{"formula": "rhombohedral Ag2TcBr6", "sg": "R-3, rhombohedral", "case": "2D sheet, layer count 1", "xc": "MS-B86bl", "average DOS within approximately ±0.2 eV of the Fermi level [states/eV per atom]": 1.245}
{"formula": "Zr3NiIr2Al3", "sg": "P-62m", "xc": "r²SCAN", "real part of the relative permittivity at 633 nm": 4.0, "imaginary dielectric function ε2(633 nm)": 23}
{"formula": "alpha-SnO", "sg": "P4/nmm", "case": "interstitial Cu", "xc": "r2SCAN+rVV10 with HSE06 band edges", "(+/0) thermodynamic transition level above the valence band edge [eV]": 0.26, "(+/0) thermodynamic transition level below the conduction band edge [eV]": 0.01}
{"formula": "Cmcm VB(010) on I4/mmm Hf3Te2(001)", "xc": "r2SCAN+rVV10", "interfacial work of separation [J/m²]": 1.69, "minimum distance across the interface d_min [Å]": 2.54, "contact potential difference V_CPD [eV]": 0.182}
{"formula": "monoclinic La6Ge2Se3S", "sg": "C2/m, monoclinic", "xc": "r2SCAN+rVV10", "EFG Vzz (Ge) [×10²¹ V/m²]": -0.68, "ηQ(Ge)": 0.78, "absolute value of eQV_zz/h at the germanium nucleus [MHz]": 3.21, "highest-frequency Ge NQR line [MHz]": 0.507, "EFG Vzz (S) [×10²¹ V/m²]": -1.17, "ηQ(S)": 0.29}
{"formula": "In3O3N", "sg": "R3m", "case": "temperature: 300", "xc": "Boltzmann equation in r2SCAN", "r2SCAN direction-averaged lattice thermal conductivity κL at 300 K [W/(m·K)]": 4.5, "smallest principal value of the lattice thermal conductivity tensor at 300 K from the Boltzmann transport equation with r²SCAN [W/(m·K)]": 4.06, "κL anisotropy (max/min) at 300 K from the r²SCAN phonon BTE": 1.16, "average phonon broadening relative to mode frequency at 300 K from the BTE with the r2SCAN functional [%]": 6.12, "proportion of κL due to wave-like phonon tunnelling at 300 K (Boltzmann equation, r2SCAN) [%]": 8.17}
{"formula": "orthorhombic Ni2Ir", "sg": "Cmcm, orthorhombic", "xc": "GGA-PBEsol", "volume per atom [Å³ per atom]": 11.6}
{"formula": "SrCaSi", "sg": "Pnma", "xc": "r²SCAN", "splitting of the top two valence bands [eV]": 0.00}